{"formula": "Ti3Rh2Pt", "sg": "P4/mmm", "xc": "r²SCAN", "remark": "metallic, and in good metals electrons carry most of the heat", "bulk over shear modulus": 2.94, "longitudinal sound speed [km/s]": 5.34, "transverse sound speed [km/s]": 2.58, "mean sound speed [km/s]": 2.90, "Debye temperature [K]": 350, "minimum lattice thermal conductivity [W/(m K)]": 0.96}
{"formula": "orthorhombic MoBaOF4", "sg": "Pbcm, No. 57", "xc": "r²SCAN+U", "bulk over shear modulus": 2.05, "longitudinal sound speed [km/s]": 3.99, "transverse sound speed [km/s]": 2.17, "mean sound speed [km/s]": 2.42, "Debye temperature [K]": 293, "minimum lattice thermal conductivity [W/(m K)]": 0.76}
{"formula": "monoclinic Ru2Sc2Y3", "sg": "C2/m, No. 12", "xc": "r²SCAN", "remark": "metallic, and in good metals electrons carry most of the heat", "bulk over shear modulus": 2.68, "longitudinal sound speed [km/s]": 4.10, "transverse sound speed [km/s]": 2.05, "mean sound speed [km/s]": 2.30, "Debye temperature [K]": 237, "minimum lattice thermal conductivity [W/(m K)]": 0.55}
{"formula": "monoclinic P2S7", "sg": "P2_1/c, No. 14", "xc": "r²SCAN+rVV10", "bulk over shear modulus": 1.80, "longitudinal sound speed [km/s]": 3.17, "transverse sound speed [km/s]": 1.79, "mean sound speed [km/s]": 1.99, "Debye temperature [K]": 204, "minimum lattice thermal conductivity [W/(m K)]": 0.44}